DFT results

LiMnF3 (P6322) by MACE-MPA-0 (machine-learned potential) (remark: not the ground state) → unit cell volume (10 atoms) 116.1 Å³
Nb3TiC4 (Cmmm) by DFT (r2SCAN) → unit cell volume 175.8 Å³, number of atoms in the cell 16
TiTa3Nb6 (P21/m) by DFT (r2SCAN) → unit cell volume 358.6 Å³, number of formula units Z 2
ErAl2Ge2 (P-3m1) by DFT (r2SCAN) → unit cell volume (5 atoms) 101.6 Å³
LiIBr2 (R-3m) by PBEsol+D3 → unit cell volume (hexagonal axes) 339.7 Å³, number of atoms in the cell 12
Ca3FeN3 (P63/m) by DFT-LDA → unit cell volume 207.4 Å³, number of formula units Z 2, volume per atom 14.81 Å³
PdGa2S4 (P2/c) by DFT (r2SCAN) → unit cell volume (Z = 2) 293.7 Å³, volume per atom 20.98 Å³
KYVBr6 (P-31c) by r2SCAN+U+rVV10 → unit cell volume 594.9 Å³, number of atoms in the cell 18
Hf2TiVO8 (Cm) by DFT (PBEsol) → unit cell volume 313.4 Å³, number of formula units Z 2
Pb4ZnS3Se2 (I4mm) by DFT (PBEsol) → unit cell volume (20 atoms) 502.7 Å³
Ba2Pt (R-3m) by hybrid DFT (HSE06) → unit cell volume (hexagonal axes) 416.5 Å³, number of atoms in the cell 9
Mg3Zn2Se2Te3 (Imm2) by PET-OMat-S (machine-learned potential) → unit cell volume 593.9 Å³, number of atoms in the cell 20, volume per atom 29.70 Å³
GaB2N2P (P3m1) by MACE-MPA-0 (machine-learned potential) → unit cell volume (Z = 1) 58.97 Å³
Y3IrS6 (Ia-3) by DFT (r2SCAN) → unit cell volume (80 atoms) 1862 Å³
HgP (R-3m) by r2SCAN+rVV10 → unit cell volume (hexagonal axes) 276.4 Å³, number of formula units Z 6
Li5VO4F (Cc) by r2SCAN+U → unit cell volume (44 atoms) 430.3 Å³